DFT results

P63/mmc WS2(0001) on P-3m1 Mg3Sb2(10-11) was studied in r2SCAN+rVV10 with HSE06 band edges, where its hole barrier from WS₂ into Mg₃Sb₂ equals -1.35 eV and its electron barrier from Mg₃Sb₂ into WS₂ equals -0.366 eV.